Calculated properties

SnNiO3 (R3c, #161) | r2SCAN+U | isochoric heat capacity (50 K) 9.5 J/(mol K) | isochoric heat capacity (100 K) 34.0 J/(mol K) | isochoric heat capacity (200 K) 74.0 J/(mol K) | isochoric heat capacity (298 K) 95.0 J/(mol K) | isochoric heat capacity (600 K) 115.5 J/(mol K) | isochoric heat capacity (1000 K) 121.5 J/(mol K)
SrAs2F12 (I-42d, #122) | DFT-r2SCAN | isochoric heat capacity (50 K) 86 J/(mol K) | isochoric heat capacity (100 K) 144 J/(mol K) | isochoric heat capacity (200 K) 237 J/(mol K) | isochoric heat capacity (298 K) 291 J/(mol K) | isochoric heat capacity (600 K) 348 J/(mol K) | isochoric heat capacity (1000 K) 364 J/(mol K)
V4HfS8 (P63/mmc, #194) | DFT-r2SCAN | isochoric heat capacity (50 K) 39 J/(mol K) | isochoric heat capacity (100 K) 125 J/(mol K) | isochoric heat capacity (200 K) 238 J/(mol K) | isochoric heat capacity (298 K) 280 J/(mol K) | isochoric heat capacity (600 K) 312 J/(mol K) | isochoric heat capacity (1000 K) 320 J/(mol K)
TaAg3Se3S (R3m, #160) | r2SCAN+rVV10 | isochoric heat capacity (50 K) 81.6 J/(mol K) | isochoric heat capacity (100 K) 137.6 J/(mol K) | isochoric heat capacity (200 K) 177.6 J/(mol K) | isochoric heat capacity (298 K) 188.8 J/(mol K) | isochoric heat capacity (600 K) 196.8 J/(mol K) | isochoric heat capacity (1000 K) 198.4 J/(mol K)
alpha-Zr5Si4 | DFT-r2SCAN | isochoric heat capacity (50 K) 33.3 J/(mol K) | isochoric heat capacity (100 K) 104.4 J/(mol K) | isochoric heat capacity (200 K) 176.4 J/(mol K) | isochoric heat capacity (298 K) 199.8 J/(mol K) | isochoric heat capacity (600 K) 217.8 J/(mol K) | isochoric heat capacity (1000 K) 222.3 J/(mol K)
alpha-La2S3 | r2SCAN+rVV10 | isochoric heat capacity (50 K) 33.0 J/(mol K) | isochoric heat capacity (100 K) 76.0 J/(mol K) | isochoric heat capacity (200 K) 108.0 J/(mol K) | isochoric heat capacity (298 K) 116.5 J/(mol K) | isochoric heat capacity (600 K) 122.5 J/(mol K) | isochoric heat capacity (1000 K) 124.0 J/(mol K) [experiment: La2S3 (phase not stated): heat capacity 28.5 cal/(mol K) (293 K, approximate value)]
Ag2SrO4 (I41/a, #88) | DFT-r2SCAN | isochoric heat capacity (50 K) 26.6 J/(mol K) | isochoric heat capacity (100 K) 65.1 J/(mol K) | isochoric heat capacity (200 K) 114.1 J/(mol K) | isochoric heat capacity (298 K) 139.3 J/(mol K) | isochoric heat capacity (600 K) 163.8 J/(mol K) | isochoric heat capacity (1000 K) 170.8 J/(mol K)
V2O5 (C2/m, #12) | r2SCAN+rVV10 | isochoric heat capacity (50 K) 17.5 J/(mol K) | isochoric heat capacity (100 K) 49.7 J/(mol K) | isochoric heat capacity (200 K) 97.3 J/(mol K) | isochoric heat capacity (298 K) 123.9 J/(mol K) | isochoric heat capacity (600 K) 156.1 J/(mol K) | isochoric heat capacity (1000 K) 167.3 J/(mol K) [experiment: V2O5 (Pmmn): heat capacity 127.7 J/(mol K) (298 K)]